{"formula": "Ti2AuZn", "sg": "I4/mmm", "xc": "r2SCAN meta-GGA", "formation energy from the elements [eV atom⁻¹]": -0.4}